La5Ti5O17 (lanthanum titanium oxide) (Pnnm, no. 58) by HSE06 hybrid DFT => calculated single-spin-channel band gap 4.37 eV
Ni3B (nickel boride) (Pnma, no. 62), (121) facet, NM calculation by r2SCAN meta-GGA => surface energy γ 2.62 J/m^2